compound  space group  functional  remark  net moment [μB/formula unit]
NaVWCl6  P-31c  r2SCAN+U+rVV10  -  0.00
InNbF8 (indium niobium fluoride)  Cmmm, orthorhombic  r2SCAN+rVV10  -  0.00
Sr6Co3ScO12  P1  r2SCAN+U  -  0.00
YSiCl  P-3m1  r2SCAN+rVV10  -  0.00
RbMnSb (rubidium manganese antimonide)  P4/nmm, tetragonal  r2SCAN meta-GGA  -  0.00
EuDy2S4 (europium dysprosium sulfide)  Pnma, orthorhombic  r2SCAN meta-GGA  4f moments left out  0.00
Mn3Sn intermetallic  P63/mmc, hexagonal  GGA-PBE  other calculations of this phase find no net moment  4.82
Hf5AuB8Bi  P3m1, trigonal  r2SCAN meta-GGA  -  0.00
LiSnB6 (lithium tin boride)  Cmce, orthorhombic  r2SCAN+rVV10  -  0.00
Fe3PdPt3Ni2  Cm  GGA-PBEsol  another spin order may be lower  11.24
MnAl  P4/mmm  HSE06 hybrid DFT  other calculations of this phase find no net moment  3.68
BiHg2I2 (bismuth mercury iodide)  P21/c, monoclinic  r2SCAN+rVV10  -  0.00